Calculated properties

When intermetallic Sc<sub>3</sub>Rh<sub>2</sub>Ag [P4/mmm, No. 123] is calculated with r²SCAN, the unit cell volume (Z = 1) is 106.2 Å³. We ran MACE-MPA-0 (machine-learned potential) on SnSiC<sub>2</sub> [P3m1, No. 156] and found that its conventional cell volume is 161.2 Å³ and its number of formula units Z is 3. We ran r²SCAN on NiAl<sub>3</sub> (nickel trialuminide) [P6<sub>3</sub>/mmc, No. 194] and found that its unit cell volume is 113.0 Å³ and its number of formula units Z is 2. When cubic boron nitride is calculated with r²SCAN, the unit cell volume is 47.04 Å³ and the number of formula units Z is 4. When lanthanum bismuth oxide (LaBiO<sub>4</sub>) [C2/c, No. 15] is calculated with SevenNet-l3i5 (machine-learned potential), the volume of the unit cell (Z = 4) is 365.1 Å³ and the volume per atom is 15.21 Å³. When Ca2Sb2O7 [Imma] is calculated with r²SCAN, the cell volume V is 561.3 Å³, the number of atoms in the cell is 44 and the volume per atom is 12.76 Å³. When cadmium zinc selenide (CdZn<sub>2</sub>Se<sub>3</sub>) [P3m1, No. 156] is calculated with AM05+U, the unit-cell volume is 143.6 Å³, the number of formula units Z is 1 and the volume per atom is 23.93 Å³. When H<sub>4</sub>S<sub>6</sub>As<sub>4</sub> [P-1, No. 2] is calculated with r²SCAN+rVV10, the volume of the conventional unit cell (28 atoms) is 588.8 Å³. We ran GGA-PBEsol on intermetallic TiCo<sub>2</sub>Ga [P4/mmm, No. 123] and found that its conventional cell volume (Z = 1) is 47.67 Å³. When lithium silver oxide (Li<sub>5</sub>AgO<sub>4</sub>) [C2/m, No. 12] is calculated with r²SCAN, the unit cell volume is 201.1 Å³ and the number of atoms in the cell is 20. When Al<sub>2</sub>Mg<sub>2</sub>Te<sub>2</sub>S<sub>3</sub> [P-3m1, No. 164] is calculated with r²SCAN+rVV10, the cell volume V (Z = 1) is 215.9 Å³. We ran HSE on Hf6N2O [P-31m] and found that its volume of the unit cell (Z = 1) is 138.1 Å³. We ran r²SCAN on Ba2Mn2O5 [Ama2] and found that its volume of the conventional unit cell is 522.4 Å³ and its number of atoms in the cell is 36. We ran GGA-PBEsol on magnesium cadmium zinc oxide (MgCdZn<sub>2</sub>O<sub>4</sub>) [P-42m, No. 111] and found that its volume of the conventional unit cell is 102.2 Å³ and its number of formula units Z is 1. When GaIn<sub>2</sub>P<sub>2</sub>As [I4mm, No. 107] is calculated with GGA-PBEsol, the unit-cell volume (12 atoms) is 239.4 Å³. We ran GGA-PBEsol on calcium scandium zirconium oxide (CaSc<sub>2</sub>ZrO<sub>6</sub>) [P2<sub>1</sub>/c, No. 14] and found that its conventional cell volume (Z = 2) is 251.5 Å³. We ran r²SCAN+SOC on RbCsH<sub>2</sub>S<sub>2</sub> [Pm, No. 6] and found that its volume of the unit cell is 174.4 Å³ and its number of formula units Z is 1. When intermetallic Ba<sub>7</sub>Au<sub>5</sub> [C2/m, No. 12] is calculated with r²SCAN, the unit-cell volume (24 atoms) is 977.0 Å³ and the volume per atom is 40.71 Å³. We ran PBE+D4 on Al<sub>4</sub>Ba<sub>2</sub>AsP<sub>3</sub> [P2<sub>1</sub>, No. 4] and found that its conventional cell volume (20 atoms) is 478.3 Å³ and its volume per atom is 23.91 Å³. When potassium silver chromium oxide (KAgCrO<sub>4</sub>) [P6<sub>3</sub>, No. 173] is calculated with r²SCAN+rVV10, the unit cell volume is 231.6 Å³ and the number of formula units Z is 2. We ran CHGNet 0.3.0 (machine-learned potential) on CuCaOS [Pmmm, No. 47] (remark: doubtful: it relaxed to a cell whose proportions differ from the given one's by over 8%) and found that its conventional cell volume is 67.81 Å³ and its number of formula units Z is 1. We ran r²SCAN+rVV10 on cesium copper gold arsenide (Cs<sub>4</sub>CuAuAs<sub>2</sub>) [C2/m, No. 12] and found that its volume of the conventional unit cell (Z = 2) is 550.2 Å³. When Mg<sub>2</sub>Cd<sub>4</sub>Se<sub>3</sub>STe<sub>2</sub> [C2, No. 5] is calculated with HSE, the volume of the conventional unit cell (Z = 2) is 710.1 Å³. We ran GGA-PBE on BaTiO<sub>3</sub> (barium metatitanate) [P4<sub>1</sub>, No. 76] and found that its unit cell volume is 267.6 Å³ and its number of formula units Z is 4.